| Crystal | Space group | Functional | Result |
|---|---|---|---|
| Rh3La2C2 | P1 | r²SCAN | volume of the unit cell 1179 Å³; number of atoms in the cell 70; volume per atom 16.84 Å³ |
| HgZnCd2Se2Te2 | Cm | MACE-MPA-0+D3(BJ) (machine-learned potential) | volume of the unit cell 975.6 Å³; number of formula units Z 4 |
| Hf3Ba4S10 | I4/mmm | r²SCAN+rVV10 | cell volume V (Z = 2) 873.1 Å³ |
| C | R-3m | PBE+D2 | unit cell volume (hexagonal axes) 105.3 Å³; number of atoms in the cell 12 |
| bcc Nb | - | PBE | volume of the conventional unit cell (2 atoms) 36.12 Å³ |
| SnZrScC | P6_3mc | r²SCAN | volume of the conventional unit cell (8 atoms) 145.0 Å³ |
| gamma-Ni31Si12 | - | PBE | unit-cell volume (43 atoms) 474.3 Å³ |
| WMoSe4 | P-6m2 | rev-vdW-DF2 | conventional cell volume (6 atoms) 123.3 Å³ |